tetragonal AgAs3La2Pt4 (space group P-4m2) / DFT (r2SCAN) / worst-axis resistivity scaling figure of merit ρ_0 × λ: 39.3 ×10⁻¹⁶ Ω m²
BaAuGa2Sn (space group Imm2) / DFT (r2SCAN) / worst-axis resistivity scaling figure of merit ρ_0 × λ: 31.1 ×10⁻¹⁶ Ω m²
orthorhombic CoLaN4Nb2 (space group Cmcm) / DFT (r2SCAN) / worst-axis resistivity scaling figure of merit ρ_0 × λ: 446 ×10⁻¹⁶ Ω m²
Ta8Mo (space group I4/mmm) / DFT (r2SCAN) / worst-axis resistivity scaling figure of merit ρ_0 × λ: 8.26 ×10⁻¹⁶ Ω m²
tetragonal Au4HfSc (space group P4/mmm) / DFT (r2SCAN) / worst-axis resistivity scaling figure of merit ρ_0 × λ: 157 ×10⁻¹⁶ Ω m²
rhombohedral Ag4Al2Zn (space group R-3m) / DFT (r2SCAN) / worst-axis resistivity scaling figure of merit ρ_0 × λ: 12.1 ×10⁻¹⁶ Ω m²
tetragonal Ag8Cu (space group I4/mmm) / DFT (r2SCAN) / worst-axis resistivity scaling figure of merit ρ_0 × λ: 9.51 ×10⁻¹⁶ Ω m²
Pd6InGe (space group P4/mmm) / DFT (r2SCAN) / worst-axis resistivity scaling figure of merit ρ_0 × λ: 14.3 ×10⁻¹⁶ Ω m²
tetragonal Cr2Rh9Zn (space group P4/mmm) / DFT (r2SCAN) / worst-axis resistivity scaling figure of merit ρ_0 × λ: 15.6 ×10⁻¹⁶ Ω m²
orthorhombic LaPdPt (space group Cmcm) / DFT (r2SCAN) / worst-axis resistivity scaling figure of merit ρ_0 × λ: 33.7 ×10⁻¹⁶ Ω m²
monoclinic Nb2Se3 (space group C2/m) / DFT (r2SCAN) / worst-axis resistivity scaling figure of merit ρ_0 × λ: 84.8 ×10⁻¹⁶ Ω m² / degree of spin polarization of the current: 4 %
tetragonal BaPdSn2Zn (space group I-4m2) / DFT (r2SCAN) / worst-axis resistivity scaling figure of merit ρ_0 × λ: 17.0 ×10⁻¹⁶ Ω m²
BaRhGe2 (space group Cmcm) / DFT (r2SCAN) / worst-axis resistivity scaling figure of merit ρ_0 × λ: 42.2 ×10⁻¹⁶ Ω m²
monoclinic Co2Pt (space group Cm) / DFT (r2SCAN) / worst-axis resistivity scaling figure of merit ρ_0 × λ: 12.1 ×10⁻¹⁶ Ω m² / degree of spin polarization of the current: 59 %
Nd5Tl3 (space group I4/mcm) / DFT (r2SCAN) / worst-axis resistivity scaling figure of merit ρ_0 × λ: 60.1 ×10⁻¹⁶ Ω m² / degree of spin polarization of the current: -20 %
orthorhombic HfInTiZn2 (space group Amm2) / DFT (r2SCAN) / worst-axis resistivity scaling figure of merit ρ_0 × λ: 23.0 ×10⁻¹⁶ Ω m²